| Compound | Space group | Method | Remark | Result | measured |
|---|---|---|---|---|---|
| wolframite-type WNiO$_{4}$ | - | PBE0 | - | highest Γ phonon frequency (with NAC) 925 1/cm | - |
| Bi2MnTe4 | R-3m | DFT-PBE | - | highest Γ phonon frequency (with NAC) 145 1/cm | - |
| vacancy-ordered double perovskite SnCs$_{2}$I$_{6}$ | - | vdW-DF2 | the same as without the splitting, since it is a metal in vdW-DF2 | highest Γ phonon frequency (with NAC) 126 1/cm | - |
| NaCl-type NaI | - | r2SCAN+D3 | - | highest Γ phonon frequency (with NAC) 179 1/cm; LO phonon frequency at Γ 179 1/cm | zone-centre LO phonon 181 cm⁻¹ (infrared reflectivity oscillator fit) |
| rock-salt NaCl | Fm$\bar{3}$m, No. 225 | revPBE+D3 | - | highest Γ phonon frequency (with NAC) 267 1/cm; LO phonon frequency at Γ 267 1/cm | zone-centre LO phonon 265 cm⁻¹ (derived from TO frequency and measured dielectric constants, Lyddane-Sachs-Teller relation) |
| trigonal ZrLi$_{2}$F$_{6}$ | - | DFT-r2SCAN | - | highest Γ phonon frequency (with NAC) 634 1/cm | - |
| Cu2CoSnS4 | I-42m | r2SCAN+D4 | with PBEsol+U's ε∞ | highest Γ phonon frequency (with NAC) 351 1/cm | - |